At the r²SCAN level, Al2AmCmO6 [Imm2] shows a conventional cell volume (20 atoms) of 211.4 Å³.
According to HSEsol, MgTe (magnesium telluride) [F-43m, cubic] has a unit cell volume (8 atoms) of 265.3 Å³.
According to PET-OMAD-S (machine-learned potential), SnPbSe2 [P4/mmm] has a unit cell volume of 109.7 Å³ and a number of atoms in the cell of 4.
At the r²SCAN level, UAlSi [P6/mmm, hexagonal] shows a cell volume V (Z = 2) of 122.4 Å³ and a volume per atom of 20.40 Å³.
At the r²SCAN+D3(BJ) level, PdSnBi [R-3m, rhombohedral] shows a unit cell volume (hexagonal axes, Z = 6) of 435.4 Å³.
At the PET-OMAD-S (machine-learned potential) level, GaIn3P4 [Pmn2_1, orthorhombic] shows a cell volume V of 383.8 Å³, a number of formula units Z of 2 and a volume per atom of 23.99 Å³.
According to r²SCAN, ScCrCo2Sb2 [Pmn21] has a unit cell volume of 213.4 Å³ and a number of atoms in the cell of 12.
According to PBEsol, Mg2Ni10As3P [C2, monoclinic] has a unit cell volume of 408.3 Å³ and a number of formula units Z of 2.
At the r²SCAN level, ScInN2 [I4_1/amd, tetragonal] shows a volume of the unit cell of 193.7 Å³ and a number of formula units Z of 4.
At the r²SCAN-L level, Zn2Ge [Fm-3m, cubic] shows a cell volume of 214.7 Å³ and a number of atoms in the cell of 12.
According to EAM (force field), WMo3 [Immm, orthorhombic] has a cell volume (8 atoms) of 126.0 Å³ and a volume per atom of 15.75 Å³.
At the r²SCAN level, RbTaO3 (rubidium tantalate) [Amm2, orthorhombic] shows a unit cell volume (10 atoms) of 132.8 Å³.